CsMn5S8 (P1) / HSE06 / calculated band gap 0.99 eV
Hf4VS6Se4 (P3m1), on the lattice of Hf4ZrS6Se4 / rVV10 / calculated band gap 0.00 eV
CsH2TeCl8 (No. 2) / r2SCAN+rVV10 / calculated band gap 0.00 eV
Bi2MgPtO6 (No. 14) / HSE06 / calculated band gap 2.73 eV
WO3 (Pbcn) / HSE06 / calculated band gap 2.90 eV [measured: WO3 (monoclinic, P21/c): band gap = 2.8 eV]
Sc8CAs3Se3 (R-3m) / r²SCAN / calculated band gap 0.00 eV
Zr4InGeN2 (No. 187) / HSE06 / calculated band gap 0.00 eV
GeO2 (germanium dioxide) (No. 70) / HSE06 / calculated band gap 4.44 eV [measured: GeO2 (rutile, P42/mnm): optical gap = 5.35 eV (direct-allowed transition)]